Co2TiThGe4 in Immm; r2SCAN; net moment per formula unit: 0.00 μB
AlHSe in C2/m; r2SCAN+rVV10; magnetic moment: 0.00 μB/formula unit
NbSnBaN3 in I4mm; r2SCAN; total magnetic moment: 0.00 μB per formula unit
gadolinium disilicate (Gd2Si2O7) in C2/m; PBEsol+SOC (remark: other calculations of this phase find no net moment); magnetic moment per formula unit: 13.91 μB
CoRuMoNb in F-43m; PBEsol+SOC (remark: another spin order may be lower); total magnetic moment: 0.53 μB per formula unit
K2GeO3 in Cmc21; r2SCAN; magnetic moment: 0.00 μB/formula unit
PuCdRbTe3 in Cmcm; r2SCAN+rVV10; total spin moment: 5.00 μB/formula unit
CoK3Cl5 in I4/mcm; r2SCAN+U+rVV10; magnetic moment: 0.00 μB per formula unit
Bi2Mg2Eu in P-3m1; PBEsol (remark: other calculations of this phase find no net moment); net magnetic moment: 7.00 μB per formula unit
CaIrO3 in R-3; r2SCAN; total spin moment per formula unit: 0.00 μB
ZrCu2S3 in P-3m1; r2SCAN; magnetic moment: 0.00 μB per formula unit
MnAu5 in P-3m1; r2SCAN; magnetic moment: 0.00 μB per formula unit
Cu3Au-type Pt3Sc; PBE+D3; net moment: 0.00 μB/formula unit
Cr2PSe6 in P-31m; r2SCAN+rVV10; total spin moment per formula unit: 0.00 μB
B2 iron monoaluminide; HSEsol (remark: in its own antiferromagnetic order); total magnetic moment: 0.00 μB/formula unit
KCs2P in P63/mmc; r2SCAN; net moment per formula unit: 0.00 μB
Au2CuCsS2 in C2/m; r2SCAN+rVV10; magnetic moment: 0.00 μB per formula unit
ScRhGeH in P4/nmm; r2SCAN; magnetic moment: 0.00 μB/formula unit
K3TeSe2Cl in Amm2; r2SCAN+rVV10; total magnetic moment: 0.00 μB per formula unit
CrMgRb2H6 in P-3m1; r2SCANh (remark: another spin order may be lower); magnetic moment: 2.0 μB per formula unit
SnThI in P4/nmm; r2SCAN; net magnetic moment per formula unit: 0.00 μB
Y17Zr6TiO36 in P1; r2SCAN (remark: the magnetic order is undecided); net magnetic moment: 1.00 μB per formula unit
Fe2La2BaO7 in I4/mmm; r2SCAN; net magnetic moment per formula unit: 0.00 μB
TlAg16Mg7O32 in I-4; r2SCAN; total spin moment: 0.00 μB per formula unit
Hg4AuPd3Sc4 in P4mm; r2SCAN; net magnetic moment: 0.00 μB per formula unit
Mo3C2 in R-3c; r2SCAN; magnetic moment: 0.00 μB/formula unit
Be2LiNa3F8 in C2/c; PBEsol; magnetic moment per formula unit: 0.00 μB
Li6MnO4 in P63mc; PBEsol (remark: another spin order may be lower); net moment per formula unit: 5.00 μB
AcYO3 in Pnma; PBE0; total magnetic moment per formula unit: 0.00 μB
LaCrSi in Pnma; r2SCAN; total spin moment: 0.00 μB/formula unit
CsSb3Te2 in Cm; r2SCAN+rVV10; total magnetic moment: 0.00 μB/formula unit
TeSe2 in P-1; r2SCAN+rVV10; magnetic moment per formula unit: 0.00 μB